DFT results

PBEsol gives InAl4P3As2 [Imm2] (biaxially strained by -2.4% in the (001) plane) a calculated band gap of 1.19 eV.

PBEsol predicts that a neutral tin vacancy (V_Sn) in Hf2Ni9Sn [P4/mmm] (48-atom host supercell) has a mean outward shift of the defect site's first shell of neighbours of -0.088 Å and a largest shift of a host atom of 0.095 Å.

r2SCAN gives Ba3Zn4 [Cmcm] a density of 5.17 g/cm³, an energy above competing phases of 36 meV/atom, a cohesive energy of 1.89 eV/atom and a states at Fermi level of 0.70 per eV per atom.

r2SCAN gives Y2Pt2Ga3 [C2/m] a states at Fermi level with spin-orbit coupling of 0.56 per eV per atom.

r2SCAN gives WFe3 [Fm-3m] a sizes of spin moments (with spin-orbit coupling, W) of 0.44 μB and a net spin moment (with spin-orbit coupling) of 6.43 μB per formula unit.

r2SCAN predicts that Pd3Si [I-4] has an electrons per atom (filled shells, Pd 4d) of 9.3, a band centre from the Fermi level (filled shells, Pd 4d) of -3.19 eV, an electrons per atom (filled shells, Si 3p) of 2.7 and a band centre from the Fermi level (filled shells, Si 3p) of -4.64 eV.

r2SCAN predicts that BaCo6As4 [I4/mmm] has a volume of 15.6 Å³/atom.

r2SCAN predicts that the (20-1) surface of BaNiIn [C2/m] (ending in Ba over In) has a surface energy of 0.74 J/m2.